Task: estimate the r2SCAN+U+rVV10 result for Cu2GeF8 [C2/m].
Answer: Ge NQCC (absolute value) 16.6 MHz and highest-frequency Ge NQR line 2.56 MHz